Computed values

* Ca5ScIn6 [Immm]: DFT-r2SCAN Im ε_inter at ħω = 3 eV 9.2, Im ε_inter at ħω = 5 eV 5.4
* TaGe2 [P4/nmm]: DFT-r2SCAN Im ε_inter at ħω = 3 eV 17, Im ε_inter at ħω = 5 eV 23
* Ca2YHfBi4 [P2/m]: r2SCAN+rVV10 Im ε_inter at ħω = 0.5 eV 9.4, Im ε_inter at ħω = 0.75 eV 15, Im ε_inter at ħω = 1 eV 19, Im ε_inter at ħω = 1.25 eV 19, Im ε_inter at ħω = 1.5 eV 15, Im ε_inter at ħω = 2 eV 9.6
* UVC2 [Pnma]: DFT-r2SCAN Im ε_inter at ħω = 3 eV 18, Im ε_inter at ħω = 5 eV 10
* Ni3Ga2Al [P-3m1]: DFT-r2SCAN Im ε_inter at ħω = 0.5 eV 3.7, Im ε_inter at ħω = 0.75 eV 1.4, Im ε_inter at ħω = 1 eV 1.4, Im ε_inter at ħω = 1.25 eV 3.3, Im ε_inter at ħω = 1.5 eV 4.2, Im ε_inter at ħω = 2 eV 6.7
* LaRhCuGa2 [P4/nmm]: DFT-r2SCAN Im ε_inter at ħω = 0.5 eV 86, Im ε_inter at ħω = 0.75 eV 45, Im ε_inter at ħω = 1 eV 36, Im ε_inter at ħω = 1.25 eV 29, Im ε_inter at ħω = 1.5 eV 26, Im ε_inter at ħω = 2 eV 20
* Mg2ZrPt3 [P-3m1]: DFT-r2SCAN Im ε_inter at ħω = 0.5 eV 121, Im ε_inter at ħω = 0.75 eV 48, Im ε_inter at ħω = 1 eV 24, Im ε_inter at ħω = 1.25 eV 14, Im ε_inter at ħω = 1.5 eV 11, Im ε_inter at ħω = 2 eV 8.2
* Zr5TaRh6 [C2/m]: DFT-r2SCAN Im ε_inter at ħω = 0.5 eV 44, Im ε_inter at ħω = 0.75 eV 40, Im ε_inter at ħω = 1 eV 31, Im ε_inter at ħω = 1.25 eV 26, Im ε_inter at ħω = 1.5 eV 23, Im ε_inter at ħω = 2 eV 24
* La3Pd2Au3 [Cmcm]: DFT-r2SCAN Im ε_inter at ħω = 3 eV 11, Im ε_inter at ħω = 5 eV 6.8
* CaAu2Ga3 [C2/m]: DFT-r2SCAN Im ε_inter at ħω = 3 eV 11, Im ε_inter at ħω = 5 eV 4.7
* LaPt2Al2 [P4/nmm]: DFT-r2SCAN Im ε_inter at ħω = 0.5 eV 71, Im ε_inter at ħω = 0.75 eV 49, Im ε_inter at ħω = 1 eV 32, Im ε_inter at ħω = 1.25 eV 20, Im ε_inter at ħω = 1.5 eV 17, Im ε_inter at ħω = 2 eV 11
* Sc2Mg2Cu3 [R-3m]: DFT-r2SCAN Im ε_inter at ħω = 3 eV 9.3, Im ε_inter at ħω = 5 eV 6.6
* Mg4IrCu [I422]: DFT-r2SCAN Im ε_inter at ħω = 3 eV 12, Im ε_inter at ħω = 5 eV 4.2
* AgAu4Zn8 [Pmm2]: DFT-r2SCAN Im ε_inter at ħω = 3 eV 11, Im ε_inter at ħω = 5 eV 3.9
* Si2Te3 [P-31m]: r2SCAN+rVV10 Im ε_inter at ħω = 0.5 eV 5.6, Im ε_inter at ħω = 0.75 eV 6.4, Im ε_inter at ħω = 1 eV 3.1, Im ε_inter at ħω = 1.25 eV 3.4, Im ε_inter at ħω = 1.5 eV 5.3, Im ε_inter at ħω = 2 eV 8.2
* Hf11Ga10 [I4/mmm]: DFT-r2SCAN Im ε_inter at ħω = 3 eV 13, Im ε_inter at ħω = 5 eV 11